When the Cl vacancy (V(Cl)) in monoclinic C₆H₅Cl₂NaO₄S (P2₁/c) is calculated with DD-RSH-CAM, the E(+1/0) - E_VBM is 0.45 eV, the E_CBM - E(+1/0) is 6.26 eV, the E(0/-1) - E_VBM is 4.92 eV and the E_CBM - E(0/-1) is 1.80 eV.
When O at the Sb position (O(Sb)) in orthorhombic CaAgSb (calcium silver antimonide) (Pnma) is calculated with r2SCAN with HSE06 band edges, the E(0/-1) - E_VBM is 0.01 eV and the E_CBM - E(0/-1) is 0.41 eV.